Calculated properties

compound & symmetry & system & theory & result \\
\hline
VSn2PtS8 & P-3m1 & FM state & hybrid DFT (HSE06) & largest on-site spin moment 1.191 Bohr magnetons \\
Ba2Pt3O8 & R-3m & at 600 kelvin & DFT (r2SCAN) & a-axis lattice thermal conductivity of a single 100 nm grain 5.1 W m⁻¹ K⁻¹; lattice thermal conductivity κL of an individual 100 nm crystallite along the b axis 5.1 W m⁻¹ K⁻¹; intragranular κ_lat along the c axis (grain size 100 nm) 2.6 W m⁻¹ K⁻¹ \\